First-principles data

Formula  Space group  Theory  Sommerfeld coefficient γ [mJ/(mol K²)]  experimental value
Co1 Ta1  P4/nmm  PBEsol+DMFT  19.018  -
Al2 Co1  Fm-3m  PBEsol+DMFT  5.568  -
ordered Zr0.5Ti0.5Fe  P4/mmm  PBEsol+DMFT  2.406  -
Ag1 Ru2 Y4  R-3m  PBEsol+DMFT  9.240  -
MgCo2P2  Fmmm  PBEsol+DMFT  6.230  -
Nb1 Se2  R-3m  PBEsol+DMFT  5.154  Nb1 Se2 (P63/mmc): Sommerfeld coefficient = 20.49 mJ/(mol K²)
Co1 Ni2 Sn1  F-43m  PBEsol+DMFT  14.160  -
ScNbGe  P4/nmm  PBEsol+DMFT  10.272  -